Simulation summary

Within WC, A15 Nb3Pt (Pm-3n) is found to have an average DOS within approximately ±0.2 eV of the Fermi level of 1.304 states/eV per atom.
platinum telluride (PtTe) (R-3m) was studied in rVV10, where its average DOS within approximately ±0.2 eV of the Fermi level equals 0.514 states/eV per atom and its mean Fermi velocity ⟨vF⟩ equals 7.335 10⁵ m/s.
Within LDA, Si5C (P3m1) (keeping the Ge5C lattice) is found to have an average DOS within approximately ±0.2 eV of the Fermi level of 0.053 states/eV per atom.
Within PBEsol, the Cu-Co-Ni-Sn compound CuCoNiSn2 (P3m1) is found to have an average DOS within approximately ±0.2 eV of the Fermi level of 0.551 states/eV per atom.
Within PBEsol, molybdenum vanadium carbide (Mo4V2C3) (P31m) is found to have an average DOS within approximately ±0.2 eV of the Fermi level of 0.485 states/eV per atom, a GH of 155.6 GPa, a Young's modulus (Voigt–Reuss–Hill average) of 391.6 GPa, a C11 of 515.6 GPa, a C12 of 126.9 GPa and a C13 of 167.4 GPa.
The (11-20) facet of In-Sn-Bi compound InSnBi (P3m1) (8.5-Å-thick slab) was studied in PBEsol (remark: doubtful), where its average DOS within approximately ±0.2 eV of the Fermi level equals 0.536 states/eV per atom.
tantalum nitride (TaN) (P63/mmc) was studied in r²SCAN, where its average DOS within approximately ±0.2 eV of the Fermi level equals 0.439 states/eV per atom.
TaMoSi2C4 (P3m1) was studied in PBEsol, where its average DOS within approximately ±0.2 eV of the Fermi level equals 0.402 states/eV per atom.
Ti3SbO2 (P-3m1) was studied in PBEsol, where its average DOS within approximately ±0.2 eV of the Fermi level equals 0.834 states/eV per atom.
The (100) facet of hafnium manganese phosphide (HfMn2P2) (I4/mmm) (7.6-Å-thick slab) was studied in LDA, where its average DOS within approximately ±0.2 eV of the Fermi level equals 0.857 states/eV per atom, its spin polarization near EF equals -23.78 % and its maximum spin magnetic moment on a single atom equals 1.130 μ_B.
the Mg-Zr-Rh compound Mg3ZrRh4 (P4/mmm) was studied in HSE06, where its average DOS within approximately ±0.2 eV of the Fermi level equals 0.289 states/eV per atom.
Within PBEsol, magnesium copper zinc oxide (MgCuZn2O4) (I-42m) (keeping the MgCdZn2O4 lattice) is found to have an average DOS within approximately ±0.2 eV of the Fermi level of 0.692 states/eV per atom, a spin polarization near EF of -97.72 % and a maximum spin magnetic moment on a single atom of 0.562 μ_B.